First-principles data

Within PBEsol, BaSr₂As₂ (P-3m1, trigonal) (remark: doubtful: the cell and its end members may not have kept one structure) is found to have an energy of mixing from Sr3As2 and Ba3As2 in the P-3m1 structure of -14.26 meV/atom.